| crystal | space group | system | method | remark | result |
|---|---|---|---|---|---|
| TbSF | P4/nmm | V on Tb's site, in the growth that favours it most | r2SCAN with HSE06 band edges | - | formation energy (charge 0, Fermi level at VBM) 1.63 eV; formation energy (charge -1, Fermi level at VBM) 3.05 eV |
| CuAlSeS | I212121 | Se on S's site, in the growth that favours it most | r2SCAN with HSE06 band edges | - | formation energy (charge 0, Fermi level at VBM) -0.02 eV |
| BaMg3(CO3)4 | R32 | Ni_Mg center, at the chemical potential limit most favorable to the defect | r2SCAN with HSE06 band edges | further charges may be stable | formation energy (charge 0, Fermi level at VBM) 0.28 eV; formation energy (charge -1, Fermi level at VBM) 5.23 eV; formation energy (charge -2, Fermi level at VBM) 10.93 eV; formation energy (charge -3, Fermi level at VBM) 17.41 eV; formation energy (charge -4, Fermi level at VBM) 23.26 eV |
| Ba2In2O5 | Ima2 | Cr on In's site, site 4b at 0.25 0.56 0.03, in the growth that favours it most | r2SCAN with HSE06 band edges | further charges may be stable | formation energy (charge +3, Fermi level at VBM) -3.05 eV; formation energy (charge +2, Fermi level at VBM) -2.86 eV; formation energy (charge +1, Fermi level at VBM) -1.65 eV |